formula, space group, theory, L*, redness (a*), CIELAB yellow-blue coordinate b*, C*_ab
AgCu2Se2, "P-3m1, No. 164", r2SCAN+rVV10, 53, -8, -16, 18
PtBe12, "I4/mmm, No. 139", r²SCAN, 72, 3, 1, 3